Calculated properties

compound, space group, functional, result
zinc-blende ZnS, -, PET-MAD-S 1.6+D3(BJ) (machine-learned potential), unit cell volume 154.1 Å³; number of atoms in the cell 8
Au2InSbSn, P3m1, DFT (r2SCAN), unit cell volume 122.3 Å³; number of formula units Z 1
GaIn2BSb4, Pm, PET-OMat-S (machine-learned potential), unit cell volume (Z = 1) 239.5 Å³
Al2As3In2P, R3m, SevenNet-0 (machine-learned potential), unit cell volume (hexagonal axes) 614.3 Å³; number of atoms in the cell 24
HLi3Te, Pm-3m, r2SCAN+rVV10, unit cell volume 73.05 Å³; number of atoms in the cell 5
Hg7S5Se2, I-4m2, PBE+D3, unit cell volume (Z = 2) 765.8 Å³; volume per atom 27.35 Å³
AgBaSb, P6_3/mmc, DFT (r2SCAN), unit cell volume (6 atoms) 190.9 Å³
InSbS4, P2/m, r2SCAN+rVV10, unit cell volume (Z = 1) 138.0 Å³